When non-crystalline AlCaON (28.3 at.% Al, 18.9 at.% Ca, 35.9 at.% O and 16.9 at.% N) is calculated with r2SCAN+rVV10 (remark: a learned potential made the glass), the density is 2.989 g cm⁻³, the Young's modulus of elasticity is 121.061 GPa, the ⟨CN_cation⟩ is 4.775, the bond length (mean) is 2.113 angstrom and the ΔEf is -2.602 eV/atom.
We ran r2SCAN+rVV10 with HSE06 band edges on a Sn vacancy in Zn2Sn2As3P in C2, #5 (in the growth that favours it most) and found that its formation energy at the VBM for charge state +2 is 1.98 eV, its formation energy at the VBM for charge state +1 is 2.04 eV, its formation energy at the VBM for charge state 0 is 1.84 eV, its formation energy at the VBM for charge state -1 is 3.23 eV, its formation energy at the VBM for charge state -2 is 4.38 eV and its formation energy at the VBM for charge state -3 is 5.40 eV.